{"compound": "La-Au-In compound LaAuIn5", "space_group": "P4/mmm", "method": "LDA", "ΔHf [eV atom⁻¹]": -0.42}